{"formula": "In2GaSb3", "sg": "P-4m2", "xc": "r2SCAN", "volume of the conventional unit cell (12 atoms) [Å³]": 396.6}